{"compound": "LuHO", "space_group": "No. 216", "method": "HSE06 hybrid DFT", "calculated VBM–CBM gap [eV]": 5.04}
{"compound": "Zn2GeSiP4", "space_group": "No. 82", "system": "(001)-oriented surface, outermost layer half a layer of P, subsurface ZnGe, from the bulk band edges", "method": "r2SCAN meta-GGA", "surface ionisation energy [eV]": 5.67}
{"compound": "Fe3Pt4Ni2", "space_group": "C2/m", "system": "(100) surface, 15.7 Å film", "method": "r²SCAN+rVV10", "average DOS within approximately ±0.2 eV of the Fermi level [states/eV per atom]": 0.688, "spin polarisation near the Fermi level [%]": -57.18}
{"compound": "ordered Hg0.5Cd0.5Te", "space_group": "No. 8", "method": "HSE06+SOC", "intrinsic Seebeck coefficient along the direction of highest electrical conductivity at 300 K [μV/K]": -611, "intrinsic Seebeck coefficient along the direction of highest electrical conductivity at 600 K [μV/K]": -295, "intrinsic Seebeck coefficient along the direction of highest electrical conductivity at 900 K [μV/K]": -193, "300 K undoped thermopower along the axis of second-highest σ [μV/K]": -610, "600 K undoped thermopower along the axis of second-highest σ [μV/K]": -294, "900 K undoped thermopower along the axis of second-highest σ [μV/K]": -193}
{"compound": "GaSi3C3N", "space_group": "No. 6", "method": "r2SCAN meta-GGA", "mean Bader effective charge QB of Ga [e]": 1.46, "mean Bader effective charge QB of Si [e]": 2.92, "mean Bader effective charge QB of C [e]": -2.71, "mean Bader effective charge QB of N [e]": -2.11}
{"compound": "CaMgF4", "space_group": "No. 36", "method": "HSE06 hybrid DFT", "calculated minimum direct band gap [eV]": 9.10, "calculated band gap with SOC [eV]": 9.07}
{"compound": "Y2Cu5Zn5", "space_group": "No. 47", "method": "r2SCAN meta-GGA", "Y 4d electron count per atom (filled states)": 2.6, "occupied Y 4d band centre relative to EF [eV]": -2.30, "Cu 3d electron count per atom (filled states)": 9.8, "occupied Cu 3d band centre relative to EF [eV]": -3.15, "Zn 3d electron count per atom (filled states)": 10, "occupied Zn 3d band centre relative to EF [eV]": -7.59}
{"compound": "Cu2MoO4", "space_group": "Fddd", "system": "(110) surface", "method": "r²SCAN+U", "remark": "perhaps lowered by a distortion", "surface energy per unit area [J/m^2]": 0.31}
{"compound": "V6B3C", "space_group": "No. 38", "system": "with the lattice vectors of Mo6B3C", "method": "MACE-MPA-0 (machine-learned potential)", "lowest zone-center optical phonon frequency (negative if imaginary) [1/cm]": 96.46}
{"compound": "Ir3Si2", "space_group": "No. 164", "system": "+1% isotropic strain within the (0001) plane", "method": "HSE06 hybrid DFT", "calculated VBM–CBM gap [eV]": 0.00}
{"compound": "ordered Sn0.5Si0.125Ge0.375", "space_group": "No. 8", "system": "-0.5% [001] uniaxial strain", "method": "SevenNet-0+D3(BJ) (machine-learned potential)", "atomic volume [Å³ per atom]": 28.4}
{"compound": "LiSrIrH6", "space_group": "F-43m", "method": "HSE06 hybrid DFT", "calculated VBM–CBM gap [eV]": 4.77}
{"compound": "cubic InN", "method": "r2SCAN meta-GGA", "K/μ": 2.54, "vl [km s⁻¹]": 5.57, "shear wave velocity [km s⁻¹]": 2.83, "Debye velocity [km s⁻¹]": 3.17, "Debye temperature [K]": 378, "κph,min [W m⁻¹ K⁻¹]": 1.0, "observed": "InN (P63mc): Debye temperature 674 K (300 K)"}
{"compound": "Pd7CuAg4", "space_group": "No. 164", "method": "r2SCAN meta-GGA", "L* value": 82, "a* (CIELAB colour)": 2, "color parameter b*": 3, "CIELAB chroma C*": 4}
{"compound": "YIrZn", "space_group": "No. 63", "system": "(011)-oriented surface", "method": "r2SCAN meta-GGA", "surface energy per unit area [J/m^2]": 1.33}
{"compound": "Cs4CaF5", "space_group": "No. 87", "method": "r2SCAN meta-GGA", "cohesive energy [eV/atom]": 3.89, "crystal density [g/cc]": 3.82}
{"compound": "BaBr2·H2O", "space_group": "Pnma", "method": "r²SCAN shifted to the HSE06 gap", "refractive index na at 589 nm": 1.80, "refractive index nb at 589 nm": 1.80, "real part of the refractive index for E ∥ c at 589 nm": 1.81}
{"compound": "PtInF6", "space_group": "No. 12", "method": "r²SCAN+rVV10", "remark": "without LO-TO splitting", "highest Γ-point phonon frequency [1/cm]": 534}
{"compound": "Sr2Cu4AgSb3", "space_group": "No. 115", "method": "r2SCAN meta-GGA", "N(EF) including spin-orbit coupling [per eV per atom]": 0.26}
{"compound": "CaCl2", "space_group": "No. 225", "method": "PBE0", "net magnetic moment μ [μB per atom]": 0.00}
{"compound": "ordered Ga0.875Al0.125P", "space_group": "No. 216", "method": "r2SCAN meta-GGA", "stiffness matrix element C11 [GPa]": 141, "stiffness matrix element C12 [GPa]": 61.2, "stiffness matrix element C44 [GPa]": 72.0}
{"compound": "TlCuO", "space_group": "No. 119", "method": "r2SCAN meta-GGA", "enthalpy of formation [eV/atom]": -0.58}
{"compound": "SrZrO3/PbZrxTi1−xO3 (x = 0.75) heterojunction, pseudomorphic on PbZr0.75Ti0.25O3(001)", "method": "a dielectric-dependent hybrid+SOC", "valence band offset (SrZrO3 relative to PbZr0.75Ti0.25O3) [eV]": -1.288, "calculated energy gap of SrZrO3 [eV]": 5.916, "calculated energy gap of PbZr0.75Ti0.25O3 [eV]": 3.235}
{"compound": "non-crystalline Ta2O5-TiO2 (molar ratio 42.9:57.1)", "method": "r²SCAN+rVV10", "remark": "a learned potential made the glass; this method failed its lab check; its conductivities tend to be low", "Allen–Feldman thermal conductivity κAF at 300 K [W m⁻¹ K⁻¹]": 0.829, "thermal diffusivity (300 K) [mm²/s]": 0.347}
{"compound": "CaY2O4", "space_group": "No. 227", "method": "HSE06 hybrid DFT", "electron Fermi-surface complexity factor calculated with the HSE06 hybrid functional": 1, "HSE06 conduction-band effective mass in the light-mass direction [m₀]": 0.51, "maximum eigenvalue of the electron effective mass tensor at the HSE06 level [m₀]": 0.51, "smallest HSE06 direct gap between the first and second conduction bands near the band edge [eV]": 0.04, "assured n-type complexity factor calculated with the HSE06 hybrid functional": 1, "assured DOS mass md* for electrons from HSE06 [m₀]": 0.52}
{"compound": "LaAsSe3", "space_group": "Pnma", "method": "r2SCAN meta-GGA", "E_hull [meV atom⁻¹]": 78, "cohesive energy [eV/atom]": 4.06, "crystal density [g/cc]": 6.09}
{"compound": "PdAg2Au", "space_group": "P4/mmm", "method": "r2SCAN meta-GGA", "L* value": 81, "a* (CIELAB colour)": 4, "color parameter b*": 11, "CIELAB chroma C*": 11}
{"compound": "In2TeSe2", "space_group": "No. 109", "system": "p-type carriers", "method": "r²SCAN+SOC", "Seebeck coefficient S at T = 300 K and doping concentration 1e+18 cm⁻³ [μV/K]": 445, "Seebeck coefficient S at T = 300 K and doping concentration 1e+19 cm⁻³ [μV/K]": 255, "Seebeck coefficient S at T = 300 K and doping concentration 1e+20 cm⁻³ [μV/K]": 113, "Seebeck coefficient S at T = 300 K and doping concentration 1e+21 cm⁻³ [μV/K]": 68}
{"compound": "Cu6SnTeSe4S4", "space_group": "No. 44", "method": "optB88-vdW", "atomic volume [Å³ per atom]": 21.6}
{"compound": "Zr2AlSe", "space_group": "Cmcm", "method": "r2SCAN meta-GGA", "ħω_p [eV]": 3.35, "vF,rms [×10⁵ m/s]": 4.52, "ρλ [×10⁻¹⁶ Ω m²]": 21.7, "ħω_p,min [eV]": 1.26, "max. plasma freq. [eV]": 4.14, "ρ0λ along the best axis [×10⁻¹⁶ Ω m²]": 14.3}
{"compound": "MgPb3S2Se2", "space_group": "Pmm2", "method": "PET-OMAD-S (machine-learned potential)", "lowest zone-center optical phonon frequency (negative if imaginary) [1/cm]": 28.28}
{"compound": "ScIn4", "space_group": "No. 87", "method": "r2SCAN meta-GGA", "imaginary part of the dielectric constant due to interband transitions at 0.5 eV": 106, "imaginary part of the dielectric constant due to interband transitions at 0.75 eV": 85, "imaginary part of the dielectric constant due to interband transitions at 1 eV": 57, "imaginary part of the dielectric constant due to interband transitions at 1.25 eV": 44, "imaginary part of the dielectric constant due to interband transitions at 1.5 eV": 32, "imaginary part of the dielectric constant due to interband transitions at 2 eV": 30}